Calculated properties

| formula | space group | system | method | Tr(κ_L)/3 at 450 K from DFT (r2SCAN) and the Boltzmann transport equation [W/mK] | lattice contribution to the thermal conductivity along the least conducting axis at 450 K, calculated by solving the BTE with the r²SCAN functional [W/mK] | lattice thermal conductivity anisotropy ratio κ_max/κ_min at 450 K (BTE, r2SCAN) | mean relative spectral width of the phonon modes at 450 K from Boltzmann transport theory at the r²SCAN level [%] | wave-like tunneling fraction of the lattice thermal conductivity at 450 K from the Boltzmann transport equation with r2SCAN [%] |
|---|---|---|---|---|---|---|---|---|
| Sr4CaO5 | I4/m | temperature: 450 | Boltzmann equation in r²SCAN | 4.20 | 4.20 | 1.01 | 6.74 | 10.30 |